DFT results

Compound & Symmetry & Case & Method & Result \\
\hline
1T-SnS$_{2}$ & - & at 6 GPa & PET-OMat-S+D3(BJ) (machine-learned potential) & lowest zone-center optical phonon frequency (negative if imaginary) 222.4 1/cm \\
6H-CdI$_{2}$ & P-3m1 & two-dimensional structure, 2 layers & PBE+D3(BJ) & cleaving energy 0.23 J m⁻² \\
MgSn(OH)$_{6}$ & P1 & - & PBEsol & E$_{form}$ -1.49 eV per atom \\
LiAlSi & F-43m & - & r2SCAN & E$_{form}$ -0.27 eV per atom \\